{"formula": "rubidium chromium telluride RbCrTe2", "sg": "P-3m1, no. 164", "xc": "r²SCAN+rVV10", "average volume per atom [Å3/atom]": 30.6}
{"formula": "Co3Ga intermetallic", "sg": "Pmmn, no. 59", "case": "(0 1 0) facet, half a layer of Co termination above CoGa", "xc": "DFT-r2SCAN", "mean in-plane tensile surface stress [N/m]": 2.0}